DFT results

- F18Sr3Ti4 (#2): DFT-r2SCAN unit cell volume (25 atoms) 371.8 Å³, volume per atom 14.87 Å³